DFT results

- Mg2RhPd2Zn5 [P4/mbm]: r2SCAN formation energy -0.41 eV per atom